Crystal  Symmetry  Theory  Result
Sc3Ag2Zn  P-3m1  r2SCAN  average Bader charge of Sc 1.52 e; average Bader charge of Ag -1.61 e; average Bader charge of Zn -1.34 e
tetragonal Y-Pd-Cu-Zn compound Y₂Pd₅Cu₂Zn  P4/mbm  r2SCAN  average Bader charge of Y 1.77 e; average Bader charge of Pd -0.69 e; average Bader charge of Cu -0.18 e; average Bader charge of Zn 0.26 e